Calculated properties

Formula; Symmetry; Theory; Remark; Total magnetic moment [μB/formula unit]
CsTcCl3; P63/mmc; r²SCAN+rVV10; -; 0.22
BaZnBi2; I4/mmm; GGA-PBEsol; -; 0.00
SnLiP; P3m1, #156; r²SCAN; -; 0.00
Pd₂CoFe₃; P2/m, #10; vdW-DF2; another spin order may be lower; 10.36
HfMoC2; P63/mmc; r²SCAN; -; 0.00
PdSrGe₂; Cmcm, #63; r²SCAN; -; 0.00
MnNaKH₆; F-43m, #216; HSE; another spin order may be lower; 3.00
Bi₂Fe; I4/mcm, #140; GGA-PBEsol; other calculations of this phase find no net moment; 2.32
Fe₂NbTa; Fm-3m, #225; r²SCAN; -; 2.05
AlLi₃GeO₅; Pna2₁, #33; r²SCAN; -; 0.00
IrCsF₆; R-3m, #166; PBEsol+SOC; another spin order may be lower; 1.11
Sn₂Mg₆Sb; P-3m1, #164; r²SCAN; -; 0.00
BiLi₅O; P2₁/c, #14; r²SCAN; -; 0.00
pyrochlore Mn₂Gd₂O₇; -; r²SCAN; -; 20.00
Ni₃Pt₂; I4/mmm, #139; GGA-PBE; -; 2.61
HfTi₂PbO₆; R32, #155; r²SCAN; another spin order may be lower; 1.98